Simulation summary

LiSrZrAu (space group F-43m) | PET-MAD-S 1.6 (machine-learned potential) | lowest optical phonon at the zone centre (negative if imaginary) 66.57 cm⁻¹
SiO2(001) [P41212]/TaON(100) junction | r2SCAN+rVV10 | work of separation 2.93 J/m² | shortest distance across 1.65 Å | interface dipole 1.10 eV
Rb2OsCl4F2 (space group I4/mmm) | r2SCAN+rVV10 | mean Bader charge (Rb) 0.88 e | mean Bader charge (Os) 1.82 e | mean Bader charge (Cl) -0.57 e | mean Bader charge (F) -0.65 e
VSeCl (space group C2/m) | r2SCAN+rVV10 | formation energy -1.33 eV/atom